YGeTe3 [#162] by r²SCAN+D3(BJ) => unit cell volume 337.2 Å³, number of atoms in the cell 10
Nb4InTe4Se4 [F-43m] by PBEsol => unit cell volume 1343 Å³, number of formula units Z 4, volume per atom 25.82 Å³
hexagonal close-packed elemental silver by PET-OMat-S (machine-learned potential) => unit cell volume (2 atoms) 35.70 Å³, volume per atom 17.85 Å³
C20H12F4N2 [#14] by r²SCAN+rVV10 => unit cell volume 729.6 Å³, number of atoms in the cell 76
Ba6IrO2 [C2/c] by r²SCAN+rVV10 => unit cell volume 1534 Å³, number of formula units Z 4
CdAg2SiS4 [#121] by r2SCAN => unit cell volume (Z = 2) 356.4 Å³
LiK2BiCl6 [R3] by r2SCAN => unit cell volume (hexagonal axes) 832.7 Å³, number of formula units Z 3
GaZn3Sc4 [#166] by r2SCAN => unit cell volume (hexagonal axes) 443.7 Å³, number of atoms in the cell 24
Nb4TaScS18 [#6] by vdW-DF-cx => unit cell volume (24 atoms) 442.6 Å³
ordered NbOI0.5Br1.5 [#1] by r²SCAN+D3(BJ) => unit cell volume 192.2 Å³, number of atoms in the cell 8
Mg2PtPb [P63/mmc] by LDA => unit cell volume 159.8 Å³, number of formula units Z 2
HgCu2SiSe4 [#5] by PET-OMAD-S (machine-learned potential) => unit cell volume 354.0 Å³, number of formula units Z 2
Mo3SnSe3Te5 [#156] by rev-vdW-DF2 => unit cell volume (Z = 1) 295.3 Å³
SrTa2N4 [Pnma] by r²SCAN+rVV10 => unit cell volume 347.8 Å³, number of formula units Z 4, volume per atom 12.42 Å³
Ir2Nb [#141] by r2SCAN => unit cell volume (24 atoms) 366.7 Å³, volume per atom 15.28 Å³
SrCaTi2O6 [Cmmm] by RPBE+U => unit cell volume 245.7 Å³, number of formula units Z 2
zircon (ZrSiO4) by vdW-DF => unit cell volume (Z = 4) 274.6 Å³
W2Mo [#71] by PBEsol => unit cell volume (6 atoms) 95.65 Å³
Au2Hf2O5 [C2] by r2SCAN => unit cell volume 2012 Å³, number of atoms in the cell 144
CdSr2Se2F2 [#115] by PET-MAD-S 1.6 (machine-learned potential) => unit cell volume 156.7 Å³, number of formula units Z 1, volume per atom 22.39 Å³
YCa3 [#65] by WC => unit cell volume (Z = 2) 290.4 Å³, volume per atom 36.31 Å³
AlAg2MgBa [#119] by HISS => unit cell volume 256.8 Å³, number of formula units Z 2, volume per atom 25.68 Å³
Ga3AlN4 [Cm] by GFN1-xTB (tight binding) => unit cell volume 204.8 Å³, number of formula units Z 2
Al6Cu3Sr2 [#189] by r2SCAN => unit cell volume (11 atoms) 219.1 Å³